First-principles data

K<sub>2</sub>Mg(H<sub>2</sub>P<sub>2</sub>O<sub>7</sub>)<sub>2</sub>·2H<sub>2</sub>O (P-1, no. 2)
functional: r²SCAN
C<sub>V</sub>,m at 50 K: 90 J/(mol K)
C<sub>V</sub>,m at 100 K: 189 J/(mol K)
C<sub>V</sub>,m at 200 K: 329 J/(mol K)
C<sub>V</sub>,m at 298 K: 422 J/(mol K)
C<sub>V</sub>,m at 600 K: 586 J/(mol K)
C<sub>V</sub>,m at 1000 K: 670 J/(mol K)